Q: What does r2SCAN give for monoclinic BiAlGeO$_5$ (C2/c, no. 15)?
A: The E$_{hull}$ is 38 meV/atom, the cohesive energy (E$_{coh}$) is 5.12 eV atom⁻¹, the ρ is 6.85 g/cm^3 and the formation energy per atom including spin-orbit coupling is -2.058 eV atom⁻¹.

Q: What does r2SCAN give for monoclinic Ba$_2$LaBiO$_6$ (P2$_1$/c, no. 14)?
A: The E$_{hull}$ is 0.0 meV/atom, the cohesive energy (E$_{coh}$) is 5.33 eV atom⁻¹, the ρ is 7.00 g/cm^3 and the formation energy per atom including spin-orbit coupling is -2.554 eV atom⁻¹.

Task: estimate the r²SCAN+U result for monoclinic Ce$_2$InBr$_8$ (C2/m, no. 12).
Answer: E$_{hull}$ 105 meV/atom and ρ 4.55 g/cm^3

Task: estimate the r²SCAN+rVV10 result for monoclinic LiPuSn$_2$Se$_4$ (P2/m, no. 10).
Answer: E$_{hull}$ 81 meV/atom, cohesive energy (E$_{coh}$) 3.91 eV atom⁻¹, ρ 6.47 g/cm^3 and formation energy per atom including spin-orbit coupling -1.009 eV atom⁻¹

Task: estimate the r2SCAN result for orthorhombic RbKC$_2$ (Pnma, no. 62).
Answer: E$_{hull}$ 186 meV/atom, cohesive energy (E$_{coh}$) 4.05 eV atom⁻¹ and ρ 2.43 g/cm^3

Q: What does r²SCAN+U+rVV10 give for rhombohedral CsCo$_2$PdCl$_8$ (R$\bar{3}$, no. 148)?
A: The E$_{hull}$ is 88 meV/atom and the ρ is 3.53 g/cm^3.

Q: What does r²SCAN+U+rVV10 give for orthorhombic TiBrCl$_2$ (Amm2, no. 38)?
A: The E$_{hull}$ is 31 meV/atom and the ρ is 3.14 g/cm^3.

Q: What does r²SCAN+rVV10 give for orthorhombic C$_5$H$_4$BrNO$_3$ (Pna2$_1$, no. 33)?
A: The E$_{hull}$ is 546 meV/atom, the cohesive energy (E$_{coh}$) is 4.64 eV atom⁻¹ and the ρ is 2.21 g/cm^3.